Calculated properties

Crystal; Space group; System; Method; Remark; Result
C3H12NNaO8P2; P-1, no. 2; nitrogen vacancy; r2SCAN+rVV10 with HSE06 band edges; further charges may be stable; "charge-state transition level (+/-) referenced to the VBM 2.58 eV; charge-state transition level (+/-) under the CBM 4.09 eV"
gray Se; -; substitutional oxygen dopant; HSE06 hybrid DFT; -; "charge-state transition level (0/-) referenced to the VBM 1.29 eV; charge-state transition level (0/-) under the CBM 0.28 eV; charge-state transition level (-/2-) referenced to the VBM 1.41 eV; charge-state transition level (-/2-) under the CBM 0.16 eV"
BaHI3O9; P2_1/c, no. 14; fluorine substituting for oxygen, site 4e at 0.34 0.7 0.74; r2SCAN with HSE06 band edges; -; "charge-state transition level (+/-) referenced to the VBM 2.69 eV; charge-state transition level (+/-) under the CBM 2.05 eV"
TiTlLi3S4; P-43m, no. 215; sulfur self-interstitial; HSE06 hybrid DFT; further charges may be stable; "charge-state transition level (2+/0) referenced to the VBM 0.63 eV; charge-state transition level (2+/0) under the CBM 2.97 eV; charge-state transition level (0/2-) referenced to the VBM 3.00 eV; charge-state transition level (0/2-) under the CBM 0.61 eV"
Sr2GeSe4; Ama2, no. 40; nitrogen substituting for selenium, site 4b at 0.25 0.08 0.81; r2SCAN+rVV10 with HSE06 band edges; -; "charge-state transition level (2+/+) referenced to the VBM 0.15 eV; charge-state transition level (2+/+) under the CBM 2.55 eV; charge-state transition level (+/0) referenced to the VBM 0.32 eV; charge-state transition level (+/0) under the CBM 2.38 eV; charge-state transition level (0/-) referenced to the VBM 0.84 eV; charge-state transition level (0/-) under the CBM 1.86 eV"
Ga3CuAs2Se2; P-4m2, no. 115; terbium substituting for copper; r2SCAN with HSE06 band edges; "further charges may be stable; 4f levels left out"; "charge-state transition level (2+/+) referenced to the VBM 0.94 eV; charge-state transition level (2+/+) under the CBM 0.03 eV; charge-state transition level (+/0) referenced to the VBM 0.96 eV; charge-state transition level (+/0) under the CBM 0.01 eV"
BiVO4; Pbcn; interstitial V; r2SCAN with HSE06 band edges; further charges may be stable; charge-state transition level (2+/+) referenced to the VBM 2.90 eV
α-quartz GeO2; -; pair made of a germanium vacancy and an oxygen vacancy; PBE0; "the host may rearrange around v_Ge–v_O(-4); v_Ge–v_O(-4) may not be converged; v_Ge–v_O can rearrange into a lower defect"; charge-state transition level (2-/4-) referenced to the VBM 5.81 eV
Mg2Na14Te9; P-3, no. 147; iodine substituting for tellurium, site 1a at 0 0 0; HSE06 hybrid DFT; -; "charge-state transition level (+/0) referenced to the VBM 2.95 eV; charge-state transition level (+/0) under the CBM 0.08 eV"
ordered Ga1.5Al0.5O3; R-3, no. 148; chlorine substituting for oxygen, site 18f at 0.01 0.7 0.12; HSE06 hybrid DFT; -; "charge-state transition level (+/0) referenced to the VBM 5.27 eV; charge-state transition level (+/0) under the CBM 0.02 eV"
wurtzite AlAs; P6_3mc, no. 186; carbon substituting for arsenic; r2SCAN with HSE06 band edges; -; "charge-state transition level (0/-) referenced to the VBM 0.09 eV; charge-state transition level (0/-) under the CBM 2.30 eV"
RhSbAs; P2_1/c, no. 14; carbon substituting for arsenic; r2SCAN with HSE06 band edges; -; "charge-state transition level (+/-) referenced to the VBM 0.20 eV; charge-state transition level (+/-) under the CBM 0.39 eV"